| Formula | Space group | Functional | Remark | Energy relative to the Fmm2 order [meV/atom] |
|---|---|---|---|---|
| AgAuAl | Cmcm | DFT (LDA) | doubtful: it includes the strain energy of another functional's geometry | -12.54 |